When trirutile-type F6Li2Mo is calculated with r²SCAN+U (remark: the magnetic order is undecided), the magnetic moment per atom is 0.22 μB/atom. When Br2F2Ta [#7] is calculated with r²SCAN+rVV10, the magnetic moment per atom is 0.20 μB/atom. We ran r2SCAN meta-GGA on AgHS [#160] and found that its magnetic moment per atom is 0.00 μB/atom. We ran r2SCAN meta-GGA on PPdS [#60] and found that its magnetic moment per atom is 0.00 μB/atom. When cubic Cl3MnRb is calculated with r2SCAN meta-GGA, the magnetic moment per atom is 0.00 μB/atom. When MoAl9 [P63/m] is calculated with r2SCAN meta-GGA, the magnetic moment per atom is 0.00 μB/atom. We ran r²SCAN+U on LaCrO3 [Pnma] and found that its magnetic moment per atom is 0.00 μB/atom. We ran r2SCAN meta-GGA on Yb [#225] and found that its magnetic moment per atom is 0.00 μB/atom. When BF6Lu [#81] is calculated with r2SCAN meta-GGA, the magnetic moment per atom is 0.00 μB/atom. We ran r2SCAN meta-GGA on H2Li2NaP [#26] and found that its magnetic moment per atom is 0.00 μB/atom. When Hg2Pu [#191] is calculated with HSE06 hybrid DFT, the magnetic moment per atom is 0.00 μB/atom. When inverse perovskite LiSrH3 [Pm-3m] is calculated with r2SCAN meta-GGA, the magnetic moment per atom is 0.00 μB/atom. We ran r2SCAN meta-GGA on Ni12P7Zr2 [#174] and found that its magnetic moment per atom is 0.00 μB/atom. We ran r2SCAN meta-GGA on I4Na2Sn [#2] and found that its magnetic moment per atom is 0.00 μB/atom. When AlF6Ni [#2] is calculated with r²SCAN+U, the magnetic moment per atom is 0.00 μB/atom. When Al4Ge2LaPt [#166] is calculated with r²SCAN+rVV10, the magnetic moment per atom is 0.00 μB/atom. When As8O13 [#160] is calculated with r2SCAN meta-GGA, the magnetic moment per atom is 0.00 μB/atom. When I3Sb [#148] is calculated with DFT (PBE), the magnetic moment per atom is 0.00 μB/atom. When LiPdGe2 [Pbam] is calculated with r2SCAN meta-GGA, the magnetic moment per atom is 0.00 μB/atom. When Ga4Mo2Zr3 [#193] is calculated with r2SCAN meta-GGA, the magnetic moment per atom is 0.00 μB/atom. When Mn3Ni6Sb7Zn4 [#146] is calculated with r2SCAN meta-GGA, the magnetic moment per atom is 0.62 μB/atom. We ran r²SCAN+rVV10 on AuCs2Ge4Rb [#59] and found that its magnetic moment per atom is 0.00 μB/atom. We ran DFT (PBE) on Ti3Mo [Fm-3m] and found that its magnetic moment per atom is 0.52 μB/atom. We ran DFT (PBE) on Ge(SeO3)2 [P21/c] and found that its magnetic moment per atom is 0.00 μB/atom.